DFT results

Measurements on BeO (P63mc) find a bulk modulus of 214 GPa (ultrasonics). Calculations on wurtzite beryllium oxide (space group P63mc, hexagonal) with r²SCAN yield a compression modulus of 225 GPa.
With PET-OMat-S (machine-learned potential), we obtain for Co5Pd4Ni (space group P3m1, trigonal) a compression modulus of 177 GPa.
Calculations on ScNi4Ir (space group F-43m, cubic) with r²SCAN yield a compression modulus of 204 GPa.
Calculations on Ag2CrTe4 (space group Imma, orthorhombic) with r²SCAN+rVV10 yield a compression modulus of 56 GPa.
Calculations on Bi5CuS8 (space group F-43m, cubic) with r²SCAN+rVV10 yield a compression modulus of 62 GPa.
With r²SCAN, we obtain for W2Al5 (space group P4/mbm, tetragonal) a compression modulus of 154 GPa.
Calculations on NaAlB4 (space group P6/mmm, hexagonal) with r²SCAN yield a compression modulus of 132 GPa.
Calculations on Nb6FeCo (space group Pm-3, cubic) with r²SCAN yield a compression modulus of 180 GPa.
Calculations on LiAs3O8 (space group P21/c, monoclinic) with r²SCAN+rVV10 yield a compression modulus of 181 GPa.
Calculations on WOI2Br2 (space group C2/m, monoclinic) with r²SCAN+rVV10 yield a compression modulus of 30 GPa.
Calculations on Ca3Au2Sb (space group P-3m1, trigonal) with r²SCAN yield a compression modulus of 45 GPa.
Calculations on C13H13NO2 (space group P21, monoclinic) with r²SCAN+rVV10 yield a compression modulus of 13 GPa.
With r²SCAN, we obtain for Fe3GeSi3 (space group Pmma, orthorhombic) a compression modulus of 215 GPa.
Calculations on C16H10CdN6S2 (space group P-1, triclinic) with r²SCAN+rVV10 yield a compression modulus of 21 GPa.
With r²SCAN, we obtain for Ti6CBi (space group R-3m) a compression modulus of 128 GPa.
With PET-OMat-S (machine-learned potential), we obtain for TiV3Mo8 (space group P-4m2, tetragonal) a compression modulus of 194 GPa.
Calculations on Hf3B2 (space group P4/mbm, tetragonal) with r²SCAN yield a compression modulus of 166 GPa.
In experiments on CdTe (F-43m), the bulk modulus is 42 GPa (cubic ZnS type, mean cation polyhedral modulus, equals crystal's by symmetry). Calculations on zinc-blende cadmium telluride with HSEsol yield a compression modulus of 44 GPa.
With r²SCAN, we obtain for CaPd2InGa (space group P4/nmm, tetragonal) a compression modulus of 86 GPa.
Calculations on ScPdIn5 (space group P4/mmm, tetragonal) with r²SCAN yield a compression modulus of 74 GPa.
With HSE, we obtain for YCuMnGe2 (space group I-4m2, tetragonal) a compression modulus of 88 GPa.
With r²SCAN, we obtain for Sr9La6Al6Tc4O35 (space group Immm) a compression modulus of 169 GPa.
With r²SCAN+U, we obtain for CaMn4O5 (space group P-1, triclinic) a compression modulus of 149 GPa.
Calculations on BaAuO2 (space group C2/m) with r²SCAN yield a compression modulus of 83 GPa.
With PET-MAD-S 1.6 (machine-learned potential), we obtain for LaYSnSe (space group R3m, rhombohedral) a compression modulus of 58 GPa.
Calculations on TaH (space group Cccm) with r²SCAN yield a compression modulus of 215 GPa.
With r²SCAN, we obtain for MgMn2B6 (space group Immm, orthorhombic) a compression modulus of 182 GPa.
With r²SCAN+U+rVV10, we obtain for Cs4Cu3F10 (space group C2/m, monoclinic) a compression modulus of 39 GPa.
Calculations on Fr4Br3I (space group Cmmm) with GGA-PBEsol yield a compression modulus of 12 GPa.
Calculations on Sc4PSe3 (space group I4/mmm, tetragonal) with SevenNet-0 (machine-learned potential) yield a compression modulus of 80 GPa.
With r²SCAN+rVV10, we obtain for Ba3Ag2 (space group I4/mmm) a compression modulus of 20 GPa.
With r²SCAN, we obtain for LaMgRu (space group C2/m, monoclinic) a compression modulus of 61 GPa.